Simulation summary

compound & space group & theory & result \\
\hline
Ga$_4$PtRu$_2$ & I4/mmm, No. 139 & DFT-r2SCAN & interband part of Im ε(ω) at a photon energy of 0.5 eV 96; interband part of Im ε(ω) at a photon energy of 0.75 eV 35; interband part of Im ε(ω) at a photon energy of 1 eV 20; interband part of Im ε(ω) at a photon energy of 1.25 eV 18; interband part of Im ε(ω) at a photon energy of 1.5 eV 28; interband part of Im ε(ω) at a photon energy of 2 eV 14 \\
MgPtSn & Pnma, No. 62 & DFT-r2SCAN & interband part of Im ε(ω) at a photon energy of 3 eV 15; interband part of Im ε(ω) at a photon energy of 5 eV 6.1 \\
LaScZn2In2 & P3m1 & DFT-r2SCAN & interband part of Im ε(ω) at a photon energy of 0.5 eV 5.3; interband part of Im ε(ω) at a photon energy of 0.75 eV 53; interband part of Im ε(ω) at a photon energy of 1 eV 44; interband part of Im ε(ω) at a photon energy of 1.25 eV 33; interband part of Im ε(ω) at a photon energy of 1.5 eV 23; interband part of Im ε(ω) at a photon energy of 2 eV 19 \\
Ca$_2$Pt$_2$Sn & C2/c, No. 15 & DFT-r2SCAN & interband part of Im ε(ω) at a photon energy of 0.5 eV 35; interband part of Im ε(ω) at a photon energy of 0.75 eV 20; interband part of Im ε(ω) at a photon energy of 1 eV 22; interband part of Im ε(ω) at a photon energy of 1.25 eV 17; interband part of Im ε(ω) at a photon energy of 1.5 eV 17; interband part of Im ε(ω) at a photon energy of 2 eV 14 \\
CaPdP & Pmc21 & DFT-r2SCAN & interband part of Im ε(ω) at a photon energy of 0.5 eV 0.68; interband part of Im ε(ω) at a photon energy of 0.75 eV 2.4; interband part of Im ε(ω) at a photon energy of 1 eV 9.3; interband part of Im ε(ω) at a photon energy of 1.25 eV 26; interband part of Im ε(ω) at a photon energy of 1.5 eV 22; interband part of Im ε(ω) at a photon energy of 2 eV 14 \\
AuNb$_2$Sn & P4/mmm, No. 123 & DFT-r2SCAN & interband part of Im ε(ω) at a photon energy of 0.5 eV 64; interband part of Im ε(ω) at a photon energy of 0.75 eV 40; interband part of Im ε(ω) at a photon energy of 1 eV 31; interband part of Im ε(ω) at a photon energy of 1.25 eV 28; interband part of Im ε(ω) at a photon energy of 1.5 eV 23; interband part of Im ε(ω) at a photon energy of 2 eV 17 \\
Ca2Zn5Al & Cmcm & DFT-r2SCAN & interband part of Im ε(ω) at a photon energy of 0.5 eV 102; interband part of Im ε(ω) at a photon energy of 0.75 eV 69; interband part of Im ε(ω) at a photon energy of 1 eV 48; interband part of Im ε(ω) at a photon energy of 1.25 eV 30; interband part of Im ε(ω) at a photon energy of 1.5 eV 20; interband part of Im ε(ω) at a photon energy of 2 eV 13 \\
PdSnTe$_4$ & P2/m, No. 10 & r2SCAN+rVV10 & interband part of Im ε(ω) at a photon energy of 0.5 eV 88; interband part of Im ε(ω) at a photon energy of 0.75 eV 58; interband part of Im ε(ω) at a photon energy of 1 eV 61; interband part of Im ε(ω) at a photon energy of 1.25 eV 55; interband part of Im ε(ω) at a photon energy of 1.5 eV 45; interband part of Im ε(ω) at a photon energy of 2 eV 21 \\
Co$_4$PdSe$_8$ & F$\bar{4}$3m, No. 216 & DFT-r2SCAN & interband part of Im ε(ω) at a photon energy of 3 eV 10; interband part of Im ε(ω) at a photon energy of 5 eV 4.2 \\
AuIrLa$_2$Pd & P4/nmm, No. 129 & DFT-r2SCAN & interband part of Im ε(ω) at a photon energy of 0.5 eV 23; interband part of Im ε(ω) at a photon energy of 0.75 eV 20; interband part of Im ε(ω) at a photon energy of 1 eV 16; interband part of Im ε(ω) at a photon energy of 1.25 eV 22; interband part of Im ε(ω) at a photon energy of 1.5 eV 25; interband part of Im ε(ω) at a photon energy of 2 eV 21 \\
Cu5Au2Zn5 & C2/m & DFT-r2SCAN & interband part of Im ε(ω) at a photon energy of 0.5 eV 73; interband part of Im ε(ω) at a photon energy of 0.75 eV 29; interband part of Im ε(ω) at a photon energy of 1 eV 15; interband part of Im ε(ω) at a photon energy of 1.25 eV 12; interband part of Im ε(ω) at a photon energy of 1.5 eV 6.8; interband part of Im ε(ω) at a photon energy of 2 eV 4.3 \\
AgGeIrSr & P4/nmm, No. 129 & DFT-r2SCAN & interband part of Im ε(ω) at a photon energy of 3 eV 6.5; interband part of Im ε(ω) at a photon energy of 5 eV 4.6 \\
CaIn$_6$Pd$_6$ & Immm, No. 71 & DFT-r2SCAN & interband part of Im ε(ω) at a photon energy of 0.5 eV 99; interband part of Im ε(ω) at a photon energy of 0.75 eV 43; interband part of Im ε(ω) at a photon energy of 1 eV 30; interband part of Im ε(ω) at a photon energy of 1.25 eV 24; interband part of Im ε(ω) at a photon energy of 1.5 eV 20; interband part of Im ε(ω) at a photon energy of 2 eV 17 \\
Au$_2$NpSi$_2$ & I4/mmm, No. 139 & DFT-r2SCAN & interband part of Im ε(ω) at a photon energy of 3 eV 15; interband part of Im ε(ω) at a photon energy of 5 eV 8.2 \\
AsMg$_2$ & I4/mmm, No. 139 & DFT-r2SCAN & interband part of Im ε(ω) at a photon energy of 3 eV 16; interband part of Im ε(ω) at a photon energy of 5 eV 12 \\
Au$_6$GaSn & R$\bar{3}$, No. 148 & DFT-r2SCAN & interband part of Im ε(ω) at a photon energy of 0.5 eV 80; interband part of Im ε(ω) at a photon energy of 0.75 eV 68; interband part of Im ε(ω) at a photon energy of 1 eV 50; interband part of Im ε(ω) at a photon energy of 1.25 eV 38; interband part of Im ε(ω) at a photon energy of 1.5 eV 31; interband part of Im ε(ω) at a photon energy of 2 eV 22 \\
BiCTi$_2$ & Pmmn, No. 59 & r2SCAN+rVV10 & interband part of Im ε(ω) at a photon energy of 3 eV 16; interband part of Im ε(ω) at a photon energy of 5 eV 10 \\
Rh2Te3 & R-3c & DFT-r2SCAN & interband part of Im ε(ω) at a photon energy of 3 eV 19; interband part of Im ε(ω) at a photon energy of 5 eV 5.7 \\
Pt$_2$SbY$_5$ & I4/mcm, No. 140 & DFT-r2SCAN & interband part of Im ε(ω) at a photon energy of 0.5 eV 66; interband part of Im ε(ω) at a photon energy of 0.75 eV 43; interband part of Im ε(ω) at a photon energy of 1 eV 33; interband part of Im ε(ω) at a photon energy of 1.25 eV 25; interband part of Im ε(ω) at a photon energy of 1.5 eV 23; interband part of Im ε(ω) at a photon energy of 2 eV 12 \\
Au$_5$La$_4$Pt$_2$ & P2/m, No. 10 & DFT-r2SCAN & interband part of Im ε(ω) at a photon energy of 0.5 eV 63; interband part of Im ε(ω) at a photon energy of 0.75 eV 42; interband part of Im ε(ω) at a photon energy of 1 eV 29; interband part of Im ε(ω) at a photon energy of 1.25 eV 21; interband part of Im ε(ω) at a photon energy of 1.5 eV 15; interband part of Im ε(ω) at a photon energy of 2 eV 12 \\
Ba$_3$Ga$_4$Ge$_2$ & C2/m, No. 12 & DFT-r2SCAN & interband part of Im ε(ω) at a photon energy of 0.5 eV 26; interband part of Im ε(ω) at a photon energy of 0.75 eV 13; interband part of Im ε(ω) at a photon energy of 1 eV 13; interband part of Im ε(ω) at a photon energy of 1.25 eV 10; interband part of Im ε(ω) at a photon energy of 1.5 eV 11; interband part of Im ε(ω) at a photon energy of 2 eV 17 \\
Mg$_2$Ni$_3$Si Laves phase & - & DFT-r2SCAN & interband part of Im ε(ω) at a photon energy of 3 eV 9.5; interband part of Im ε(ω) at a photon energy of 5 eV 7.6 \\
HfSc$_3$Zr$_4$ & Pmm2, No. 25 & DFT-r2SCAN & interband part of Im ε(ω) at a photon energy of 3 eV 15; interband part of Im ε(ω) at a photon energy of 5 eV 6.4 \\
CCaSnY$_2$ & P4/mmm, No. 123 & DFT-r2SCAN & interband part of Im ε(ω) at a photon energy of 0.5 eV 12; interband part of Im ε(ω) at a photon energy of 0.75 eV 11; interband part of Im ε(ω) at a photon energy of 1 eV 13; interband part of Im ε(ω) at a photon energy of 1.25 eV 14; interband part of Im ε(ω) at a photon energy of 1.5 eV 14; interband part of Im ε(ω) at a photon energy of 2 eV 13 \\
CaGe$_2$Zn$_2$ & P4/nmm, No. 129 & DFT-r2SCAN & interband part of Im ε(ω) at a photon energy of 0.5 eV 23; interband part of Im ε(ω) at a photon energy of 0.75 eV 18; interband part of Im ε(ω) at a photon energy of 1 eV 12; interband part of Im ε(ω) at a photon energy of 1.25 eV 7.6; interband part of Im ε(ω) at a photon energy of 1.5 eV 7.0; interband part of Im ε(ω) at a photon energy of 2 eV 20 \\
Ga$_3$RhSr$_2$ & P6$_3$/mmc, No. 194 & DFT-r2SCAN & interband part of Im ε(ω) at a photon energy of 0.5 eV 54; interband part of Im ε(ω) at a photon energy of 0.75 eV 36; interband part of Im ε(ω) at a photon energy of 1 eV 28; interband part of Im ε(ω) at a photon energy of 1.25 eV 21; interband part of Im ε(ω) at a photon energy of 1.5 eV 20; interband part of Im ε(ω) at a photon energy of 2 eV 15 \\
GaIrPdTi & I$\bar{4}$m2, No. 119 & DFT-r2SCAN & interband part of Im ε(ω) at a photon energy of 0.5 eV 39; interband part of Im ε(ω) at a photon energy of 0.75 eV 32; interband part of Im ε(ω) at a photon energy of 1 eV 33; interband part of Im ε(ω) at a photon energy of 1.25 eV 30; interband part of Im ε(ω) at a photon energy of 1.5 eV 31; interband part of Im ε(ω) at a photon energy of 2 eV 23 \\
Bi$_2$SbTe$_3$Y$_6$ & C2/m, No. 12 & r2SCAN+rVV10 & interband part of Im ε(ω) at a photon energy of 3 eV 9.2; interband part of Im ε(ω) at a photon energy of 5 eV 9.9 \\
manganese monogermanide & P6/mmm, No. 191 & DFT-r2SCAN & interband part of Im ε(ω) at a photon energy of 3 eV 11; interband part of Im ε(ω) at a photon energy of 5 eV 11 \\
HfZn$_{12}$ & I4/mmm, No. 139 & DFT-r2SCAN & interband part of Im ε(ω) at a photon energy of 3 eV 29; interband part of Im ε(ω) at a photon energy of 5 eV 5.2 \\
HfRhTe$_4$ & P2/m, No. 10 & r2SCAN+rVV10 & interband part of Im ε(ω) at a photon energy of 3 eV 10; interband part of Im ε(ω) at a photon energy of 5 eV 7.9 \\
Al$_{10}$Ru$_2$Y & Cmcm, No. 63 & DFT-r2SCAN & interband part of Im ε(ω) at a photon energy of 3 eV 21; interband part of Im ε(ω) at a photon energy of 5 eV 12 \\